Calculated properties

Task: estimate the DFT-r2SCAN result for CuRuYLa (#216).
Answer: ε′(633 nm) -1.1 and imaginary part of the relative permittivity at 633 nm 20